Formula  Symmetry  Theory  Remark  Long-wavelength transverse optical (TO) phonon frequency [cm-1]
RbClO3  R3m  r²SCAN0  the highest polar mode's  1021